* NaSn4P3O12 (space group R3c, no. 161): r²SCAN+rVV10 mass density 4.20 g/cm3, formation energy with respect to competing phases -17 meV per atom, cohesive energy 5.10 eV per atom; vs experimental value: density 4.099 g/cm³ (calculated from X-ray cell, X-ray diffraction)
* MnO (space group P4/nmm): DFT (r2SCAN) mass density 5.00 g/cm3, formation energy with respect to competing phases 250 meV per atom, cohesive energy 4.69 eV per atom; vs experimental value: MnO (Fm-3m): density 5.37 g/cm³ (296 K), cohesive energy 915.1 kJ/mol (enthalpy of atomisation at 298 K)
* Co3NiZnO8 (space group Cm, no. 8): r²SCAN+U mass density 5.48 g/cm3, formation energy with respect to competing phases 182 meV per atom
* VKOF3 (space group Aea2, no. 41): r²SCAN+rVV10 mass density 2.80 g/cm3, formation energy with respect to competing phases 70 meV per atom, cohesive energy 4.95 eV per atom
* OsSb2 (space group Pnnm): rev-vdW-DF2 mass density 11.00 g/cm3; vs experimental value: density 11.45 g/cm³ (loellingite)
* Pd2BaP (space group P4/nmm, no. 129): DFT (r2SCAN) mass density 6.87 g/cm3, cohesive energy 4.30 eV per atom, D(EF) 0.31 per eV per atom
* BaCdCO3F2 (space group P63/m, no. 176): DFT (r2SCAN) mass density 5.40 g/cm3, formation energy with respect to competing phases 22 meV per atom, cohesive energy 5.11 eV per atom
* GaLiS2 (space group Pmc21, no. 26): vdW-DF3-opt2 mass density 2.94 g/cm3, formation energy with respect to competing phases 10 meV per atom; vs experimental value: GaLiS2 (Pna21): density 2.94 g/cm³ (calculated X-ray density)
* Gd2Mn2I (space group Cmcm): r²SCAN+rVV10 mass density 7.17 g/cm3, cohesive energy 3.80 eV per atom, D(EF) 0.59 per eV per atom
* Li3P7 (space group R3c, no. 161): DFT (r2SCAN) mass density 1.77 g/cm3, formation energy with respect to competing phases 69 meV per atom, cohesive energy 3.21 eV per atom
* HgSrRb2Sb2 (space group Pmc21, no. 26): r²SCAN+rVV10 mass density 5.60 g/cm3, cohesive energy 2.36 eV per atom
* Ru3Zr3As4 (space group I-43d, no. 220): DFT (r2SCAN) mass density 7.78 g/cm3, formation energy with respect to competing phases 290 meV per atom, cohesive energy 5.37 eV per atom, D(EF) 0.65 per eV per atom
* Zr2ScS4 (space group Cmmm, no. 65): DFT (r2SCAN) mass density 4.27 g/cm3, formation energy with respect to competing phases 53 meV per atom, cohesive energy 5.82 eV per atom, D(EF) 0.43 per eV per atom
* NiMnGdB6 (space group Imm2, no. 44): DFT (r2SCAN) mass density 6.81 g/cm3, cohesive energy 5.92 eV per atom, D(EF) 0.267 per eV per atom
* WLaSrCsO6 (space group F-43m, no. 216): DFT (r2SCAN) mass density 6.60 g/cm3, formation energy with respect to competing phases 143 meV per atom, cohesive energy 5.94 eV per atom
* dolerophanite (Cu2O5S): DFT (r2SCAN) mass density 4.17 g/cm3, formation energy with respect to competing phases 15 meV per atom, cohesive energy 4.21 eV per atom; vs experimental value: density 4.17 g/cm³ (dolerophanite, specific gravity)
* Cd2K10O7 (space group P-1, no. 2): DFT (r2SCAN) mass density 2.94 g/cm3, formation energy with respect to competing phases 53 meV per atom, cohesive energy 2.82 eV per atom
* CsNbSe3 (space group P63mc): r²SCAN+rVV10 mass density 5.07 g/cm3, formation energy with respect to competing phases 17 meV per atom, cohesive energy 4.29 eV per atom
* In3Rh2Li3 (space group I-42d, no. 122): DFT (r2SCAN) mass density 7.27 g/cm3, cohesive energy 3.31 eV per atom, D(EF) 0.42 per eV per atom
* Be3Mn (space group Pm-3m, no. 221): DFT (LDA) mass density 4.22 g/cm3, D(EF) 0.55 per eV per atom
* Ti2ThN4 (space group Pm, no. 6): DFT (r2SCAN) mass density 6.97 g/cm3, cohesive energy 6.50 eV per atom
* V9O10 (space group P-1): r²SCAN+U mass density 5.24 g/cm3, formation energy with respect to competing phases 9 meV per atom
* MnNiP (space group P-62m): r²SCAN+rVV10 mass density 6.87 g/cm3, formation energy with respect to competing phases -63 meV per atom, cohesive energy 4.63 eV per atom, D(EF) 0.25 per eV per atom
* ordered Cs1.5K0.5S (space group Imm2, no. 44): DFT (r2SCAN) mass density 2.31 g/cm3, formation energy with respect to competing phases 168 meV per atom, cohesive energy 2.55 eV per atom